Computed values

| formula | space group | theory | absorption cross section per unit volume of a small sphere in water from 400 to 700 nm [μm²/μm³] | absorption cross section per unit volume of a small sphere in water from 700 to 1350 nm [μm²/μm³] |
|---|---|---|---|---|
| Ir1 Ru1 Y4 | C2/c | r²SCAN | 14 | 5.8 |
| La2Zn4In3Ga | P-4m2 | r²SCAN | 13 | 5.0 |
| Hf2 N1 Nb1 Ti1 | P4/mmm | r²SCAN | 15 | 5.0 |
| Fe1 Mn1 N1 Zn1 | R3m | r²SCAN | 16 | 5.1 |